Compound & Symmetry & System & Functional & Remark & Result \\
\hline
monoclinic Zr₃AsTe₃ & P2₁/m & - & Meep, on r²SCAN+rVV10 & - & contrast of the mask's dense lines 94.0 %; mask's difference in best focus between two pitches 7.4 nm \\
a-Te₃₃.₃₃O₆₆.₆₇ (at.%) & - & hafnium on the tellurium site (Hf_Te) & HSE06 & this method failed its lab check; a learned potential made the glass; the carrier often lies away from the defect & standard deviation over sites of the transition level above valence band (+1/0) 0.20 eV; standard deviation over sites of the transition level above valence band (0/-1) 0.29 eV \\
monoclinic Ba₂PuO₂(AsO₄)₂ & C2/m & - & r2SCAN & - & calculated band gap 1.70 eV \\
Na2MnRuO6 & P21/c & - & r²SCAN+U & - & mean Bader basin volume (Na) 7.3 Å³; mean Bader basin volume (Mn) 6.5 Å³; mean Bader basin volume (Ru) 9.2 Å³; mean Bader basin volume (O) 11.9 Å³ \\